DFT results

According to HLE17, RbAlSbH (space group #156) has a me* of 0.16 m_e. At the SevenNet-l3i5 (machine-learned potential) level, damiaoite (PtIn2) (+4.5% shear, axes [110] and [001]) (remark: without LO-TO splitting) shows a highest optical phonon frequency at Γ of 121 1/cm. According to r2SCAN, Na6CoS4 (space group #186) has an average net Bader charge per Na atom of 0.84 e, an average net Bader charge per Co atom of 0.84 e and an average net Bader charge per S atom of -1.47 e. According to r2SCAN, PtGeSe (space group #29) (T = 600 K) has a Λ_median of heat-carrying phonons of 59 nm, a κ-weighted median phonon speed of 2.5 km/s and a median τph (heat carriers) of 21 ps. At the r2SCAN+rVV10 level, VP2S6 (space group #1) (T = 600 K) shows a median vg of heat-carrying phonons along the κ_max direction of 2.7 km/s and a median τph (heat carriers, highest-κ direction) of 7.0 ps. According to r2SCAN, Ti3Tc2Tl (space group P4/mmm) has a ΔEf of -0.41 eV atom⁻¹. At the r2SCAN+U level, Cu2V3Sb(PO4)6 (space group P1) shows a plasma energy of 0.25 eV, a vF,rms of 0.27 ×10⁵ m/s, a resistivity–mean free path product (ρλ) of 236 ×10⁻¹⁶ Ω m², a smallest principal plasma frequency of 0.15 eV, a maximum plasma energy ħω_p of 0.32 eV and a product of resistivity and electron mean free path along the most favourable axis of 141 ×10⁻¹⁶ Ω m². At the PBEsol+SOC level, Y3Mg3Pt2Cu (space group P-62m) shows a ħω_p,a of 2.6 eV and a plasma energy along the c axis of 4.6 eV. According to r2SCAN+rVV10, Li2AgSbBr6 (space group R3) has an average net Bader charge per Li atom of 0.91 e, an average net Bader charge per Ag atom of 0.55 e, an average net Bader charge per Sb atom of 1.42 e and an average net Bader charge per Br atom of -0.63 e. According to r2SCAN+rVV10, YSiTe3 (space group P-31m) has a single-layer ionisation potential of 5.95 eV, an electron affinity EEA of the free-standing monolayer of 4.68 eV, a layer thickness between outermost atomic planes of 3.87 Å, a single-layer strain on separation from the parent crystal of 0.0 %, a bulk interlayer spacing of 7.29 Å and a shortest interatomic distance between layers of 4.18 Å. At the RS-DDH+SOC level, MgBi2F8 (space group #12) shows a computed energy band gap of 7.00 eV. At the r2SCAN+rVV10 level, C5H9CdClN2S3 (space group #2) shows an elastic stiffness constant C45 of -0.2 GPa, an elastic stiffness constant C46 of -0.1 GPa and an elastic stiffness constant C56 of -0.1 GPa. At the r2SCAN level, VFe4Ir (space group #216) shows a total magnetic moment per atom of 1.43 μ_B/atom. According to r2SCAN, Mn4RhS8 (space group #12) (T = 600 K) has a phononic part of the thermal conductivity of 2.6 W/(m·K), a lattice thermal conductivity κ_pure of isotopically pure material of 2.7 W/(m·K), a polycrystalline lattice thermal conductivity (100 nm grain size) of 2.1 W/(m·K), a thermal diffusivity of the lattice of 1.2 mm²/s, a CV per unit volume of 2.30 MJ/(m³ K) and a heat-capacity-weighted anharmonic phonon linewidth as a percentage of frequency of 2.9. At the r2SCAN+SOC level, TaNS (space group #166) shows a valence-band spin splitting of 0.00 meV, a linear spin-splitting coefficient for holes of 0.00 eV Å, a spin splitting of the conduction band of 0.00 meV and a conduction band spin splitting parameter αc of 0.00 eV Å. According to r2SCAN+rVV10, AsTe (space group #5) has a mean atoms-in-molecules (AIM) basin volume for As of 25.3 Å^3 and a mean atoms-in-molecules (AIM) basin volume for Te of 38.7 Å^3. At the r2SCAN level, Li2Sr2Al(PO4)3 (space group #14) shows an electric field gradient Vzz at Al of -0.48 ×10²¹ V/m², an EFG asymmetry (Al) of 0.21, a magnitude of the Al quadrupole coupling constant of 1.69 MHz and a highest zero-field quadrupole resonance frequency of the Al nuclei of 0.503 MHz. At the r2SCAN+rVV10 level, MgCd2ZnTe4 (space group #82) shows a ratio of bulk modulus to shear modulus of 2.80, a longitudinal wave velocity of 3.50 km/s, a transverse acoustic velocity of 1.72 km/s, a mean sound speed of 1.93 km/s, a Debye temperature θD of 180 K and an amorphous limit of the lattice thermal conductivity of 0.38 W/(m·K). At the r2SCAN+U level, Tl2WCl2F4 (space group #12) shows a total magnetic moment per atom of 0.00 μ_B/atom. According to r2SCAN, SrMoO4 (space group Cmcm) has an elastic stiffness constant C11 of 105 GPa, an elastic stiffness constant C12 of 13.0 GPa, an elastic stiffness constant C13 of 13.2 GPa, an elastic stiffness constant C22 of 111 GPa, an elastic stiffness constant C23 of 22.9 GPa and an elastic stiffness constant C33 of 124 GPa. At the r2SCAN with HSE06 band edges level, a Vac(Pd) center in palladium monoselenide (space group #135) (8h site at (0.23, 0.36, 0)) shows a number of unpaired electrons in the -1 charge state of 1. According to HSE06, KLaTe2 (space group R-3m) has a BTE-calculated a-axis lattice thermal conductivity κL at room temperature at the HSE06 level of 2.86 W/(m·K), a HSE06-BTE κl ∥ b at room temperature of 2.86 W/(m·K), a κL along c at room temperature (HSE06, phonon BTE) of 1.21 W/(m·K), a MFP below which phonons contribute 50% of κ_lat at room temperature (HSE06, BTE) of 18.3 nm, a mean lattice contribution to the thermal conductivity at room temperature with all elements monoisotopic (Boltzmann equation, HSE06) of 2.34 W/(m·K) and a proportion of heat-carrying phonon scattering due to 4-phonon interactions at room temperature (Peierls-Boltzmann equation, HSE06 hybrid functional) of 15.2 %. According to r2SCAN+rVV10, the Sc2SbTe(10-11) surface (space group #194) (terminated by half a layer of Sb over Te) has an isotropic part of the surface stress tensor (positive for tension) of 0.5 N/m. At the HSEsol level, SrSc2FeO6 (space group #148) shows a highest spin moment of any atom of 2.040 μB. At the r2SCAN+rVV10 level, RbPCl6 (space group #15) shows an energy above hull (E_hull) of 0.0 meV/atom, a cohesive energy per atom of 2.73 eV atom⁻¹ and a density of 2.77 g/cm³. According to r2SCAN, Sr2HfSnO6 (space group #14) has a ΔEf of -3.08 eV atom⁻¹. According to PBEsol, scandium pyrosilicate (space group #14) has a lowest zone-center optical phonon frequency (negative if imaginary) of 92.29 1/cm, an average electronic part of the relative permittivity of 3.639 and a polarization-averaged long-wavelength refractive index of 1.908. As measured, Sc2Si2O7 (thortveitite, C2/m) has a refractive index of 1.756 (single crystal, at 589 nm, least principal value). At the r2SCAN with HSE06 band edges level, F on Ge's site in zinc-blende GeSi (space group F-43m) (in the growth that favours it most) shows a formation energy (EF = Eg/2) of 3.92 eV. According to r2SCAN with HSE06 band edges, a Ga(Li) center in K2LiGaF6 (space group #225) (remark: further charges may be stable) has a zero-phonon line for hole capture in charge state 0 of 5.72 eV, a Franck–Condon shift for hole capture at charge 0 of 2.10 eV, an average vibrational quantum for hole capture by a center of charge 0 of 57 meV, a lower bound to the Huang-Rhys S factor for hole capture at a centre in charge state 0 of 37.1 and a luminescence peak if a centre of charge 0 captures a hole radiatively of 3.61 eV. At the r2SCAN level, Ca4Au (space group #221) shows an electric field gradient Vzz at Au of 0.00 ×10²¹ V/m². At the HSEsol level, GeSi3C3Sn (space group #8) shows a computed energy band gap of 0.51 eV. According to LDA, a Cd(Ga) center (next to 3 As and 1 P) in Ga3Al2P2As3 (space group #5) (1 out of 9) (remark: doubtful: it includes the strain energy of another functional's geometry) has a substitution energy E_sub of 1.46 eV.